First-principles data

Within r²SCAN+rVV10, Cs<sub>3</sub>MnS<sub>4</sub> in C2/c is found to have a total spin moment per formula unit of 0.00 μB.
Within r2SCAN meta-GGA, Sc2PbN in P63/mmc is found to have a magnetic moment of 0.00 μB per formula unit.
Within rVV10, europium(III) oxyiodide (EuOI) in P4/nmm is found to have a total magnetic moment per formula unit of 6.00 μB.
Within vdW-DF, MnNi<sub>6</sub>Zn in P4/mmm is found to have a magnetic moment per formula unit of 5.55 μB.
Li<sub>2</sub>Ni<sub>4</sub>GeSi in Pmmn was studied in r²SCAN+rVV10, where its total moment μ<sub>tot</sub> equals 0.00 μB per formula unit.
Within r2SCAN meta-GGA, Hf3In2Ga in I4mm (remark: the magnetic order is undecided) is found to have a magnetic moment of 0.2 μB per formula unit.
Within r²SCAN+U, GdTiSbO<sub>6</sub> in P312 (remark: the magnetic order is undecided) is found to have a magnetic moment per formula unit of 7.00 μB.
Within DFT (PBE), CsGaS<sub>2</sub> in I-42d is found to have a magnetic moment of 0.00 μB/formula unit.
BaSrV<sub>4</sub>N<sub>8</sub> in P-31m was studied in r2SCAN meta-GGA, where its net moment equals 0.00 μB/formula unit.
MnFeAl<sub>4</sub> in F222 was studied in r2SCAN meta-GGA, where its net moment equals 0.99 μB/formula unit.
Within r2SCAN meta-GGA, potassium tetrasilicate (K<sub>2</sub>Si<sub>4</sub>O<sub>9</sub>) in P6<sub>3</sub>/m is found to have a magnetic moment of 0.00 μB/formula unit.
Within HSE06 hybrid DFT, titanium oxide sulfate (TiO(SO<sub>4</sub>)) in Pnma is found to have a total spin moment per formula unit of 0.00 μB.
LiCa<sub>7</sub>Cu<sub>8</sub>O<sub>16</sub> in Cm was studied in HSE06 hybrid DFT, where its magnetic moment equals 1.00 μB/formula unit.
Within r²SCAN+rVV10, CaLaTe<sub>2</sub> in P4/mmm is found to have a total spin moment per formula unit of 0.00 μB.
Pt3NiV2Si2 in Pm was studied in DFT (PBEsol) (remark: another spin order may be lower), where its total magnetic moment equals 0.50 μB/formula unit.
Within r²SCAN+U, Ba<sub>2</sub>V<sub>5</sub>O<sub>8</sub>(PO<sub>4</sub>)<sub>4</sub> in Cm is found to have a magnetic moment per formula unit of 1.00 μB.
Within r2SCAN meta-GGA, BaCd<sub>4</sub>Al<sub>12</sub>S<sub>21</sub> in Fmm2 is found to have a net magnetic moment of 0.00 μB/formula unit.
Within DFT (PBEsol), U<sub>2</sub>PtC<sub>2</sub> in I4/mmm is found to have a total magnetic moment of 2.31 μB per formula unit.
KLi<sub>2</sub>MnF<sub>6</sub> in R-3 was studied in r²SCAN+U (remark: the magnetic order is undecided), where its magnetic moment equals 4.0 μB/formula unit.
CoRhPt<sub>2</sub>Sn<sub>4</sub> in P2/m was studied in r2SCAN meta-GGA, where its magnetic moment per formula unit equals 0.00 μB.
Within r2SCAN meta-GGA, Ag<sub>2</sub>Be<sub>17</sub>S<sub>18</sub> in P-42<sub>1</sub>m is found to have a total magnetic moment of 0.00 μB/formula unit.
RbCrSe2 in R3m was studied in mBEEF, where its total magnetic moment equals 3.0 μB per formula unit.
TiAu<sub>2</sub> in I4/mmm was studied in TPSS, where its total magnetic moment per formula unit equals 0.41 μB.
Within r2SCAN meta-GGA, RbBaLuF<sub>6</sub> in P-6 is found to have a magnetic moment of 0.00 μB per formula unit.
Within SCAN+rVV10, Ba<sub>2</sub>NiF<sub>6</sub> in P-3m1 (remark: other calculations of this phase find no net moment) is found to have a magnetic moment of 2.00 μB/formula unit.
Au3ScBr6 in P312 was studied in r2SCAN meta-GGA, where its total spin moment equals 0.00 μB/formula unit.
RhIrSb in Pnma was studied in r2SCAN meta-GGA, where its net magnetic moment equals 0.00 μB per formula unit.
Within HSE06 hybrid DFT, Ta<sub>2</sub>NF<sub>7</sub> in C2/m is found to have a magnetic moment of 0.00 μB/formula unit.
CoNiAl in P3m1 was studied in DFT (PBE) (remark: another spin order may be lower), where its total magnetic moment per formula unit equals 1.43 μB.
Within r2SCAN meta-GGA, Ir<sub>6</sub>Sn<sub>5</sub>Bi in P-6 is found to have a magnetic moment of 0.00 μB per formula unit.
CsCoPO4 in P21 was studied in r2SCAN meta-GGA, where its net magnetic moment equals 0.00 μB/formula unit.
AcPd in Fm-3m was studied in DFT (PBE), where its magnetic moment equals 0.00 μB per formula unit.